Computed values

[r2SCAN+rVV10] Na₃GeSe₃ (P2₁/c): energy above hull = 0.0 meV/atom, cohesive energy = 3.24 eV/atom, density = 3.58 g/cm³
[r2SCAN+U] KUWO₆ (Imma): energy above hull = 60 meV/atom, density = 5.95 g/cm³
[r2SCAN+rVV10] Bi₃AsTe₃S₃ (R3m): energy above hull = 39 meV/atom, cohesive energy = 3.01 eV/atom, density = 6.83 g/cm³, formation energy with spin-orbit coupling = -0.186 eV/atom
[r²SCAN] dilithium peroxide (Li₂O₂) (Cmce): energy above hull = 56 meV/atom, cohesive energy = 3.68 eV/atom, density = 2.23 g/cm³; vs expt.: Li2O2 (P63/mmc): density 2.31 g/cm³
[r2SCAN+U+rVV10] Cs2VBr5 (I4mm): energy above hull = 66 meV/atom, density = 3.91 g/cm³
[r2SCAN+rVV10] C4H6CuN6Na2O4 (P2/c): energy above hull = 264 meV/atom, cohesive energy = 4.47 eV/atom, density = 2.12 g/cm³
[r2SCAN+rVV10] HgGaAlSe₄ (I-4): energy above hull = 1 meV/atom, cohesive energy = 3.32 eV/atom, density = 5.71 g/cm³, formation energy with spin-orbit coupling = -0.707 eV/atom
[r2SCAN+rVV10] AgAl5Te8 (C2): energy above hull = 1 meV/atom, cohesive energy = 3.48 eV/atom, density = 4.82 g/cm³, formation energy with spin-orbit coupling = -0.478 eV/atom
[r2SCAN+U] Ca₂MnNb₂O₈ (C2/c): energy above hull = 70 meV/atom, density = 4.56 g/cm³
[r2SCAN+rVV10] Rb₂Li₂ThS₄ (C2/m): energy above hull = 0.0 meV/atom, cohesive energy = 4.43 eV/atom, density = 3.99 g/cm³, formation energy with spin-orbit coupling = -1.817 eV/atom
[r2SCAN+rVV10] Cs2AgTaSe4 (Fddd): energy above hull = 0.0 meV/atom, cohesive energy = 4.11 eV/atom, density = 5.23 g/cm³, formation energy with spin-orbit coupling = -1.126 eV/atom
[r²SCAN] Na₂InBS₄ (I-4): energy above hull = 73 meV/atom, cohesive energy = 3.76 eV/atom, density = 2.90 g/cm³
[r²SCAN] CaNbO4 (P-1): energy above hull = 67 meV/atom, cohesive energy = 6.18 eV/atom, density = 3.86 g/cm³
[r²SCAN] Zn₂GeSiAs₄ (I-4): energy above hull = 0.0 meV/atom, cohesive energy = 3.13 eV/atom, density = 5.01 g/cm³
[r2SCAN+rVV10] Sr₆PN₂I₃ (C2/m): energy above hull = 22 meV/atom, cohesive energy = 3.87 eV/atom, density = 4.61 g/cm³, formation energy with spin-orbit coupling = -1.432 eV/atom
[r²SCAN] NaBa3AuO6 (R-3c): energy above hull = 0.0 meV/atom, cohesive energy = 4.52 eV/atom, density = 6.78 g/cm³, formation energy with spin-orbit coupling = -2.028 eV/atom
[r2SCAN+rVV10] FrTbCdSe₃ (Cmcm) (remark: 4f levels left out): energy above hull = 0.0 meV/atom, density = 6.35 g/cm³, formation energy with spin-orbit coupling = -1.590 eV/atom
[r2SCAN+U] GaCrF₄ (C2/c): energy above hull = 95 meV/atom, density = 4.08 g/cm³
[r2SCAN+U] Y₄Mo₄O₁₁ (Pbam): energy above hull = 107 meV/atom, density = 6.08 g/cm³
[r2SCAN+rVV10] Rb3ZnBr5 (Pnma): energy above hull = 0.0 meV/atom, cohesive energy = 3.00 eV/atom, density = 3.89 g/cm³; vs expt.: Rb3ZnBr5 (phase not stated): density 3.708 g/cm³ (pycnometry)
[r2SCAN+rVV10] K₉Fe₂S₇ (P2₁3): energy above hull = 0.0 meV/atom, cohesive energy = 3.43 eV/atom, density = 2.31 g/cm³
[r2SCAN+rVV10] Rb₂TaSCl₅ (I4mm): energy above hull = 0.0 meV/atom, cohesive energy = 4.11 eV/atom, density = 3.79 g/cm³, formation energy with spin-orbit coupling = -1.924 eV/atom
[r2SCAN+rVV10] Ba₄ZrAs₄ (P4₂/nmc): energy above hull = 3 meV/atom, cohesive energy = 4.37 eV/atom, density = 4.93 g/cm³
[r²SCAN] AuInS₂ (R-3m): energy above hull = 0.0 meV/atom, cohesive energy = 3.47 eV/atom, density = 6.55 g/cm³, formation energy with spin-orbit coupling = -0.522 eV/atom